First-principles data

Q: What does DFT (PBE) give for Sc3Ti2Ge3 (#193)?
A: The unit cell volume is 294.2 Å³ and the number of atoms in the cell is 16.

Q: What does DFT (PBEsol) give for CdMgSSe (Pm)?
A: The unit cell volume is 202.4 Å³ and the number of atoms in the cell is 8.

Q: What does TM give for CaScSeS (R3m)?
A: The cell volume (hexagonal axes) is 253.0 Å³, the number of formula units Z is 3 and the volume per atom is 21.08 Å³.

Q: What does DFT (PBEsol) give for Sn2ZrTiO6 (#25)?
A: The volume of the conventional unit cell is 135.2 Å³ and the number of formula units Z is 1.